DFT results

C2Zr3 (C2/m) by r²SCAN -> shear modulus 110 GPa, Young's modulus 269 GPa, Poisson ratio 0.22, density 6.28 g/cm³, hydrostatic bulk modulus 162 GPa, universal anisotropy index 0.11
Ca4O5Sr (C2/m) by r²SCAN -> rms displacement at 298 K (O, a) 0.079 Å, rms displacement at 298 K (O, b) 0.079 Å, rms displacement at 298 K (O, c) 0.080 Å